At the r²SCAN, Reuss's bound at 300 K level, Cu1 In2 Li1 S4 [I-4, #82] shows a bulk modulus in the Reuss approximation at T = 300 K from the r2SCAN meta-GGA of 53 GPa.
At the PBE+D3(BJ) level, a two-dimensional structure of Sr1 Te6 Zr1 [Amm2, #38] (2 layers) (remark: doubtful) shows a cleavage energy E_cl of 0.6 J m-2.
According to GGA-PBE, Cs1 Te1 Tl1 [F-43m, #216] has a mass per unit volume of 3.72 g cm⁻³, a formation energy ΔE_cp relative to the most competing phases of 74 meV atom⁻¹ and an atomisation energy per atom of 2.31 eV/atom.
According to r²SCAN, sodium tetrachloropalladate [P4/m, #83] has a formation energy per atom of -1.5 eV/atom.